First-principles data

Cr2SiO4 (Fddd) by SevenNet-l3i5 (machine-learned potential) -> cell volume 648.6 Å³, number of atoms in the cell 56, volume per atom 11.58 Å³
NbCr2O6 (Aea2) by PBE+U -> cell volume 459.4 Å³, number of formula units Z 4